First-principles data

crystal  space group  method  computed electronic band gap E$_g$ with SOC included [eV]
tetragonal RhIr$_3$Ga$_4$  P4/mmm  r2SCAN  0.00